First-principles data

1. V₂SiO₆ (P4₂/mnm, tetragonal): HSE unit-cell volume (18 atoms) 161.6 Å³, volume per atom 8.980 Å³
2. KLiTlTaSe₄ (I222, orthorhombic): r²SCAN cell volume (Z = 2) 451.0 Å³
3. YRhH6 (R-3m): TPSS volume of the conventional unit cell (hexagonal axes, 24 atoms) 194.4 Å³
4. Ba₂MnSe₃ (Pnma, orthorhombic): r²SCAN+rVV10 cell volume V (Z = 4) 720.5 Å³
5. Rb₂Ba₂BiSb (P4̄m2, tetragonal): r²SCAN+D3(BJ)-ATM volume of the unit cell 596.0 Å³, number of atoms in the cell 12, volume per atom 49.66 Å³
6. FePt (iron platinum) (R3̄m, rhombohedral): PET-OMat-S (machine-learned potential) conventional cell volume (hexagonal axes, Z = 3) 84.38 Å³
7. Sr₂YbTaO₆ (P2₁/c, monoclinic): r²SCAN cell volume V 276.6 Å³, number of formula units Z 2
8. VPdGa (P6₃/mmc, hexagonal): r²SCAN+rVV10 (remark: not the ground state; doubtful) unit cell volume 84.08 Å³, number of formula units Z 2
9. 3R-gallium(II) selenide: HSE06+D3 conventional cell volume (hexagonal axes, 12 atoms) 284.5 Å³, volume per atom 23.71 Å³
10. RuIr (Pm3̄m, cubic): LDA (remark: doubtful) unit cell volume (Z = 1) 27.68 Å³
11. LuCuPF (R3m, rhombohedral): GGA-PBE unit cell volume (hexagonal axes) 187.9 Å³, number of atoms in the cell 12
12. CrMo₂Si₂C₅ (P3m1, trigonal): GGA-PBEsol unit-cell volume (10 atoms) 112.0 Å³
13. TiNb₃C₂ (P3m1, trigonal): r²SCAN unit cell volume 83.08 Å³, number of formula units Z 1, volume per atom 13.85 Å³
14. Ge₂ZrHfO₆ (P4/mmm, tetragonal): SevenNet-l3i5 (machine-learned potential) unit cell volume 139.4 Å³, number of formula units Z 1
15. anti-CdI2-type disilver fluoride: RPBE unit cell volume (Z = 1) 49.89 Å³
16. Sc₂TiO₅ (Cmc2₁, orthorhombic): r²SCAN+rVV10 cell volume (Z = 4) 396.8 Å³, volume per atom 12.40 Å³
17. Gd₃CoGe₂ (Pnma, orthorhombic): r²SCAN unit cell volume (Z = 4) 550.1 Å³, volume per atom 22.92 Å³
18. Nb3W (Pm-3n): r²SCAN unit-cell volume 142.1 Å³, number of atoms in the cell 8
19. Ni6P2S (P-62m): r²SCAN+rVV10 volume of the conventional unit cell (Z = 1) 98.55 Å³
20. MgAg2SnTe4 (Aem2): HSE unit cell volume 1080 Å³, number of formula units Z 4
21. B₅P₃AsSb (R3m, rhombohedral): r²SCAN unit cell volume (hexagonal axes) 399.4 Å³, number of atoms in the cell 30
22. Te (tellurium) (R3̄, rhombohedral): LDA (remark: doubtful: it relaxed to a cell whose proportions differ from the given one's by over 8%) unit-cell volume (hexagonal axes, 18 atoms) 578.6 Å³
23. Ti₂HfCN₂ (Immm, orthorhombic): PET-OMat-S (machine-learned potential) volume of the conventional unit cell (Z = 2) 127.3 Å³
24. Mg6RhCu5 (Cmmm): r²SCAN volume of the unit cell (Z = 2) 362.2 Å³